Calculated properties

| formula | symmetry | case | method | remark | result |
|---|---|---|---|---|---|
| BaSr2MgSi2O8 | #164 | - | r2SCAN meta-GGA | - | shear modulus μ 70.0 GPa; modulus of elasticity in tension 173 GPa; Poisson's coefficient ν 0.24; mass density 4.71 g cm⁻³; B 110 GPa; universal anisotropy index (5G_V/G_R + K_V/K_R − 6) 0.21 |
| Bi2CN2O2 | P-3m1 | - | r2SCAN meta-GGA | - | volume per atom 16 Å^3/atom |
| LaRuGa | #62 | - | r2SCAN meta-GGA | - | average atomic basin volume of lanthanum from Bader analysis 21.8 Å^3; average atomic basin volume of ruthenium from Bader analysis 22.2 Å^3; average atomic basin volume of gallium from Bader analysis 17.8 Å^3 |
| Rb3LuSb2O6 | #164 | - | r2SCAN meta-GGA | - | Sb quadrupolar coupling constant C_Q (absolute value) 397 MHz; highest-frequency Sb NQR line 119 MHz; electric field gradient V_zz at O 8.27 ×10²¹ V/m²; electric field gradient asymmetry η at the oxygen nucleus 0.10; O quadrupolar coupling constant C_Q (absolute value) 5.12 MHz; highest-frequency O NQR line 1.53 MHz |
| Ra2GaSbS5 | #62 | - | r2SCAN+rVV10 | - | mass density 5.22 g cm⁻³; energy above the lowest-energy combination of other phases -21 meV atom⁻¹; cohesion energy 4.21 eV per atom |
| Ba4As2O | #107 | - | r2SCAN+rVV10 | - | NN Ba–O separation 2.57 Å; NN Ba–As separation 3.19 Å |
| CsCl-type RuSi | Pm-3m | - | DFT (PBEsol) | - | volume per atom 12 Å^3/atom |
| Ti2TaC | #12 | (2 0 1) slab | r2SCAN meta-GGA | perhaps lowered by a distortion | specific surface energy 2.1 J m⁻² |
| TiNiSi-type LaPtSn | - | - | r2SCAN meta-GGA | - | N(E_F) 0.67 per eV per atom |
| Sn3Ge3Pb2 | #160 | - | DFT (PBEsol) | - | formation energy 0.1 eV per atom |
| Y2ZrS5 | #62 | - | HSE06 hybrid DFT | - | calculated direct band gap 2.06 eV; calculated band gap in the presence of spin-orbit coupling 2.05 eV |
| Ga8N5P3 | #156 | - | PET-OMat-S (machine-learned potential) | - | frequency of the lowest Γ-point optical mode (negative values denote imaginary frequencies) 43.61 cm-1 |